First-principles data

When the Sr-Ni-Ag compound Sr₂Ni₂Ag in Immm is calculated with r2SCAN, the EFG tensor eigenvalue V_zz for Sr is -5.34 ×10²¹ V/m², the EFG asymmetry parameter η at the Sr site is 0.97, the unsigned quadrupole coupling constant (QCC) of Sr is 39.4 MHz, the highest Sr NQR frequency is 6.03 MHz, the EFG tensor eigenvalue V_zz for Ni is 2.19 ×10²¹ V/m² and the EFG asymmetry parameter η at the Ni site is 0.10.

We ran r2SCAN on RbTh2(PO4)3 in C2/c and found that its EFG tensor eigenvalue V_zz for Rb is 5.51 ×10²¹ V/m², its EFG asymmetry parameter η at the Rb site is 0.17, its unsigned quadrupole coupling constant (QCC) of Rb is 17.8 MHz, its highest Rb NQR frequency is 8.93 MHz, its EFG tensor eigenvalue V_zz for Th is -24.7 ×10²¹ V/m² and its EFG asymmetry parameter η at the Th site is 0.58.

When V₁₂MnGe₃ (vanadium manganese germanide) in Pmmm is calculated with r2SCAN, the EFG tensor eigenvalue V_zz for Mn is 0.51 ×10²¹ V/m², the EFG asymmetry parameter η at the Mn site is 0.29, the unsigned quadrupole coupling constant (QCC) of Mn is 4.03 MHz and the highest Mn NQR frequency is 1.19 MHz.

We ran r²SCAN+rVV10 on CsLi₂Cl₂F in Cmcm and found that its EFG tensor eigenvalue V_zz for Cs is 6.51 ×10²¹ V/m², its EFG asymmetry parameter η at the Cs site is 0.23, its unsigned quadrupole coupling constant (QCC) of Cs is 0.540 MHz, its highest Cs NQR frequency is 0.115 MHz, its EFG tensor eigenvalue V_zz for Li is 0.116 ×10²¹ V/m² and its EFG asymmetry parameter η at the Li site is 0.23.